Calculated properties

We ran the study of a defect in DD-RSH-CAM (with r²SCAN+rVV10's lattice and size correction) on a hydrogen interstitial defect (H$_{i}$) in CdAs$_2$O$_6$ (P-31m, no. 162) and found that its formation energy of interstitial H⁺ with the Fermi level at the valence band maximum (DD-RSH-CAM, H$_2$ gas reference) is -3.73 eV.